Computed values

crystal; space group; case; method; calculated band gap [eV]; experimental value
SrMnRuP2; I-4m2; -; HSE06 hybrid DFT; 0.00; -
LaNi₇O₁₂; Im3̄; 3 GPa; r2SCAN meta-GGA; 0.00; -
zinc tin diphosphide; P4̄m2; -; GW (G₀W₀@r2SCAN); 1.38; ZnSnP2 (I-42d): band gap 1.66 eV
delafossite CuInO2; R-3m; -; revPBE; 0.19; -